Calculated properties

| Formula | Symmetry | Case | Functional | Electronic heat capacity coefficient γ [mJ/(mol K²)] |
|---|---|---|---|---|
| HfTiVTe6 | P3m1 | +0.8% biaxial strain in the (0001) plane | PBEsol+DMFT | 34.524 |
| TiAsS4 | P2/m | sheet, 1 layer | PBEsol+DMFT | 4.566 |
| CrCo₅ intermetallic | P1, triclinic | - | PBEsol+DMFT | 45.954 |
| TiNbCu₄Al₂ intermetallic | P4/mmm, tetragonal | - | PBEsol+DMFT | 18.024 |
| niobium tungsten chromium nitride NbW₂CrN₂ | P4mm, tetragonal | - | PBEsol+DMFT | 5.274 |
| nickel germanide Ni₃Ge₂ | R3̄m, rhombohedral | - | PBEsol+DMFT | 8.735 |
| titanium vanadium selenide Ti₂VSe₆ | C2/m, monoclinic | using the Mo₂VSe₆ cell parameters | PBEsol+DMFT | 20.673 |
| PtNi₄ intermetallic | I4/m, tetragonal | -1.5% [110] uniaxial strain | PBEsol+DMFT | 71.65 |
| MoMnFeZn intermetallic | F4̄3m, cubic | - | PBEsol+DMFT | 31.716 |
| PdNi₂ intermetallic | P3̄m1, trigonal | (0001) slab, 12.4 Å thick film | PBEsol+DMFT | 83.85 |
| strontium calcium ruthenium silicide SrCaRu₂Si₂ | P4mm, tetragonal | - | PBEsol+DMFT | 4.728 |
| lanthanum cobalt hydride LaCoH₅ | Immm, orthorhombic | at 2 GPa | PBEsol+DMFT | 3.409 |
| tantalum tungsten molybdenum phosphide TaW₂MoP₄ | P6̄m2, hexagonal | - | PBEsol+DMFT | 7.984 |
| molybdenum tungsten sulfide MoW₂S₈ | P3̄m1, trigonal | - | PBEsol+DMFT | 17.67 |
| WRu₃ intermetallic | I4/mmm, tetragonal | (100) slab, 3.8 Å thick film | PBEsol+DMFT | 19.880 |
| CoAl₂ intermetallic | Fm3̄m, cubic | - | PBEsol+DMFT | 5.610 |
| D022 NbAl3 | I4/mmm | - | PBEsol+DMFT | 1.716 |
| Hf₂Co₃Ni₄ intermetallic | C2/m, monoclinic | biaxially strained by -2.4% in the (010) plane | PBEsol+DMFT | 49.374 |
| nickel lithium phosphide Ni₅LiP | P4/mmm, tetragonal | +4.5% axial strain along [110] at fixed cross-section | PBEsol+DMFT | 30.282 |
| Y₃Fe₄Ga₄ intermetallic | I4̄3m, cubic | (001) slab, 7.3 Å thick film | PBEsol+DMFT | 60.03 |
| iron cobalt telluride FeCoTe₂ | P3̄m1, trigonal | - | PBEsol+DMFT | 15.328 |
| ordered Hf₀.₅Ti₀.₅N | R3̄m, rhombohedral | - | PBEsol+DMFT | 2.178 |
| nickel nitride Ni₂N | Pbcn, orthorhombic | - | PBEsol+DMFT | 8.832 |
| Sc₅CoAg₄ intermetallic | P4/mmm, tetragonal | (110) slab, 4.6 Å thick film | PBEsol+DMFT | 30.62 |